Computed values

Task: estimate the r2SCAN+rVV10 result for Bi3Se2S2 (C2/m, #12).
Answer: C46 -0.4 GPa

Q: What does DFT-LDA give for LaAg2Al3 (P6/mmm, #191)?
A: The formation enthalpy is -0.4 eV per atom.